Computed values

According to DFT (r2SCAN), YbTcIrSi2 in I-4m2 has a calculated band-gap energy of 0.00 eV.
According to optB86b-vdW, 1T-HfSe2 in P-3m1 (+4.5% shear strain between [1-100] and [0001]) has a strain-induced change in total energy of 1.701 meV atom⁻¹ and a shear stress of 0.451 GPa.
According to r2SCAN+rVV10, FrPdH in Cmcm has a CBM effective mass of 0.60 m₀.
According to r2SCAN+rVV10 with HSE06 band edges, the Mg(Al) defect in K3Al2As3 in P2_1/m (remark: further charges may be stable) has a (1-/0) charge transition level above the VBM of 0.43 eV and a (1-/0) charge transition level below the CBM of 1.65 eV.